DFT results

compound & space group & method & remark & result \\
\hline
SnGeSi & Pmm2 & GFN1-xTB (tight binding) & - & cell volume V 311.8 Å³; number of atoms in the cell 12; volume per atom 25.99 Å³ \\
IrPd$_{8}$Se$_{15}$ & P1 & r²SCAN+rVV10 & - & unit cell volume 473.3 Å³; number of atoms in the cell 24; volume per atom 19.72 Å³ \\
cubic SrZrO3 & Pm-3m & PBEsol & - & cell volume (5 atoms) 70.63 Å³; volume per atom 14.13 Å³ \\
Mg2AgInSe4 & I-42m & PBEsol & - & unit-cell volume 427.2 Å³; number of formula units Z 2; volume per atom 26.70 Å³ \\
Ti3Al & I4/mmm & PBEsol & - & unit-cell volume 129.0 Å³; number of formula units Z 2 \\
RhPrSi & P4/nmm & PET-OMat-S (machine-learned potential) & - & cell volume V (Z = 2) 124.9 Å³ \\
Zn$_{3}$S$_{2}$Se & Cm & Stillinger-Weber (force field) & - & unit cell volume (24 atoms) 503.3 Å³; volume per atom 20.97 Å³ \\
WNb & Pm$\bar{3}$m & revPBE & - & volume of the conventional unit cell 34.34 Å³; number of atoms in the cell 2; volume per atom 17.17 Å³ \\
Pd2CuSn2 & C2/m & HSE06 & - & conventional cell volume 184.9 Å³; number of atoms in the cell 10; volume per atom 18.49 Å³ \\
CuNa$_{2}$KO$_{2}$ & I4/mmm & r²SCAN & - & volume of the conventional unit cell (Z = 2) 194.3 Å³; volume per atom 16.19 Å³ \\
Cu$_{2}$TaMg & P4/mmm & MACE-MPA-0 (machine-learned potential) & - & conventional cell volume 60.37 Å³; number of atoms in the cell 4 \\
Mg3MoN4 & P-1 & r²SCAN & - & cell volume V 164.3 Å³; number of formula units Z 2 \\
MnW$_{2}$Te$_{4}$Se$_{2}$ & P3m1 & r²SCAN+rVV10 & not the ground state & volume of the conventional unit cell 224.4 Å³; number of atoms in the cell 9 \\
WO$_{2}$ & C2/c & r²SCAN+U & - & cell volume V (12 atoms) 157.4 Å³; volume per atom 13.12 Å³ \\
AlSb & F-43m & PBE & - & unit cell volume (Z = 4) 241.2 Å³ \\
wurtzite LiCl & - & PBEsol & - & cell volume (Z = 2) 81.97 Å³ \\
Ru13Sn3 & Pm-3m & PET-OMat-S (machine-learned potential) & - & volume of the conventional unit cell 244.4 Å³; number of formula units Z 1 \\
IrTa$_{3}$ & Pm$\bar{3}$n & r²SCAN & - & volume of the unit cell (8 atoms) 135.8 Å³; volume per atom 16.98 Å³ \\
Ga$_{7}$InTe$_{2}$Se$_{6}$ & P3m1 & rev-vdW-DF2 & - & cell volume 431.6 Å³; number of formula units Z 1 \\
chalcopyrite LiGaTe2 & I-42d & r²SCAN+rVV10 & - & cell volume (16 atoms) 471.7 Å³ \\
Al$_{5}$Ni$_{2}$PtCo$_{2}$ & P4mm & r²SCAN & - & volume of the unit cell (10 atoms) 121.4 Å³ \\
Pt$_{8}$Co & I4/mmm & r²SCAN & - & cell volume V (Z = 2) 268.9 Å³ \\
InTlAlAs3 & Cm & r²SCAN & - & unit cell volume (Z = 2) 324.7 Å³ \\
Al$_{8}$Ru$_{3}$Co$_{3}$Pt$_{2}$ & I4/mmm & PET-OMat-S (machine-learned potential) & - & conventional cell volume 419.3 Å³; number of atoms in the cell 32 \\